Computed values

| compound | space group | method | result |
|---|---|---|---|
| C<sub>8</sub>H<sub>18</sub>As<sub>2</sub>O<sub>4</sub> | C2/m | r2SCAN+D3(BJ) | conventional cell volume (64 atoms) 668.8 Å³ |
| HgCd<sub>3</sub>In<sub>8</sub>Se<sub>16</sub> | P-4m2 | r2SCAN+rVV10 | conventional cell volume 738.9 Å³; number of formula units Z 1 |
| Mn<sub>3</sub>AlC | Pm-3m | PBEsol | conventional cell volume 53.12 Å³; number of formula units Z 1 |
| RuNi2Cu2 | R-3m | r2SCAN+rVV10 | conventional cell volume (hexagonal axes) 172.2 Å³; number of formula units Z 3; volume per atom 11.48 Å³ |